Calculated properties

Compound; Symmetry; Theory; Remark; Result
ErCo2Si2; I4/mmm; r2SCAN meta-GGA; -; "cell volume V 141.4 Å³; number of atoms in the cell 10"
AuScS2; R-3m; r2SCAN+rVV10; -; "unit cell volume (hexagonal axes) 269.3 Å³; number of atoms in the cell 12"
Ba2Pd6GaSi; C2/m, #12; r2SCAN meta-GGA; -; "volume of the unit cell (20 atoms) 428.4 Å³; volume per atom 21.42 Å³"
Co5Ir7; Cmmm, #65; HSEsol; doubtful: the cell isn't fully relaxed; "unit-cell volume 313.1 Å³; number of formula units Z 2; volume per atom 13.05 Å³"